Calculated properties

cubic In2Sn2O7 [Fd-3m] | DFT-HSE06 | ε_inf 4.26 | refraction index 2.06 | n_max − n_min 0.000 | reflectance in the transparent region below the gap 0.120 | electronic polarizability α_e 16.6 Å³ per formula unit
monoclinic Ca2CuF8 [C2/m] | DFT-HSE06 | ε_inf 2.97 | refraction index 1.72 | n_max − n_min 0.148 | reflectance in the transparent region below the gap 0.070 | electronic polarizability α_e 13.4 Å³ per formula unit
monoclinic Sr2Te3O8 [C2/c] | DFT-r2SCAN | ε_inf 2.86 | ionic permittivity 5.06 | refraction index 1.69 | n_max − n_min 0.196 | reflectance in the transparent region below the gap 0.066 | electronic polarizability α_e 25.8 Å³ per formula unit
tetragonal TiWO5 [P4/n] | r²SCAN+U | ε_inf 4.05 | lowest optical phonon frequency ω_opt(Γ) 87 1/cm | highest zone-centre phonon wavenumber with the longitudinal-optical (LO) correction 1029 1/cm | lowest IR-active phonon frequency 187 1/cm | Δn(0) 0.89
Na2MgSi5O12 clinopyroxene | DFT-HSE06 | ε_inf 2.68 | refraction index 1.64 | n_max − n_min 0.014 | reflectance in the transparent region below the gap 0.059 | electronic polarizability α_e 17.5 Å³ per formula unit
trigonal ZrWMoO8 (zirconium tungstomolybdate) [P3m1] | DFT-HSE06 | ε_inf 3.60 | refraction index 1.90 | n_max − n_min 0.128 | reflectance in the transparent region below the gap 0.096 | electronic polarizability α_e 18.5 Å³ per formula unit
YMgScSe4 [Imma] | r²SCAN and r²SCAN+rVV10 | ε_inf 6.12 | ionic permittivity 7.35 | refraction index 2.47 | n_max − n_min 0.062 | reflectance in the transparent region below the gap 0.180 | electronic polarizability α_e 27.6 Å³ per formula unit
monoclinic Ag2As2O7 [C2/m] | DFT-HSE06 | ε_inf 4.90 | refraction index 2.21 | n_max − n_min 0.764 | reflectance in the transparent region below the gap 0.143 | electronic polarizability α_e 20.7 Å³ per formula unit
CaYGa3O7 [Cmm2] | DFT-r2SCAN (remark: has imaginary modes) | ε_inf 3.41 | refraction index 1.85 | n_max − n_min 0.033 | reflectance in the transparent region below the gap 0.088 | electronic polarizability α_e 16.9 Å³ per formula unit | highest LO frequency of the IR-active modes 819 1/cm
monoclinic Sr2ZrSnO6 [P2_1/c] | DFT-HSE06 | ε_inf 3.84 | refraction index 1.96 | n_max − n_min 0.008 | reflectance in the transparent region below the gap 0.105 | electronic polarizability α_e 15.8 Å³ per formula unit
orthorhombic Ba(NH3)2(BH4)2 [Pnc2] | DFT-HSE06 | ε_inf 2.45 | refraction index 1.57 | n_max − n_min 0.010 | reflectance in the transparent region below the gap 0.049 | electronic polarizability α_e 14.1 Å³ per formula unit
monoclinic KCr3O8 [C2/m] | DFT-HSE06 | ε_inf 3.62 | refraction index 1.90 | n_max − n_min 0.243 | reflectance in the transparent region below the gap 0.097 | electronic polarizability α_e 19.8 Å³ per formula unit
α-V2O5 [Pmmn] | r²SCAN+U | ε_inf 4.93 | lowest optical phonon frequency 66 1/cm | highest zone-centre phonon wavenumber with the longitudinal-optical (LO) correction 1110 1/cm | largest principal refractive index 2.41 | maximum principal value of the vanadium Born effective charge tensor 6.60 e; vs experiment: electronic permittivity = 4
monoclinic Na2PdP2O7 [C2/c] | DFT-r2SCAN | ε_inf 2.85 | ionic permittivity 2.46 | refraction index 1.69 | n_max − n_min 0.039 | reflectance in the transparent region below the gap 0.066 | electronic polarizability α_e 14.1 Å³ per formula unit